Computed values

Cs2HgCdBr6 (Fm-3m), temperature: 600, bands: hse06 / Boltzmann transport with scattering in proportion to the density of states (r²SCAN's bands fitted to HSE06's, with spin-orbit coupling) / thermopower of the undoped material at 600 K with DOS-proportional scattering: -455 uV/K